DFT results

HSE06 hybrid DFT run on Sc2AlN3 (I4/mmm) finished: conventional cell volume (Z = 2) = 125.7 Å³
PET-OMat-S (machine-learned potential) run on Ba₂SeTe (R-3m, rhombohedral) finished: conventional cell volume (hexagonal axes, 12 atoms) = 489.8 Å³, volume per atom = 40.82 Å³
SevenNet-0 (machine-learned potential) run on TiNbAl2 (I-4m2) finished: conventional cell volume = 133.9 Å³, number of atoms in the cell = 8, volume per atom = 16.74 Å³
PBE+U run on Ho₈Gd₄Co₅Bi (Immm, orthorhombic) finished: conventional cell volume (Z = 2) = 888.1 Å³, volume per atom = 24.67 Å³
r2SCAN meta-GGA run on Sc₁₁Mg₄Hf₅As₂₀ (I4/m, tetragonal) finished: conventional cell volume (Z = 2) = 1634 Å³, volume per atom = 20.42 Å³
r2SCAN meta-GGA run on Ti₃NbMoAl₃ (P4mm, tetragonal) finished: conventional cell volume (Z = 1) = 129.8 Å³
r2SCAN meta-GGA run on SnO₂ (P3₁21, trigonal) finished: conventional cell volume (Z = 3) = 150.6 Å³, volume per atom = 16.73 Å³
RPBE run on α-AlF₃ (R-3c, rhombohedral) finished: conventional cell volume (hexagonal axes, 24 atoms) = 292.9 Å³, volume per atom = 12.20 Å³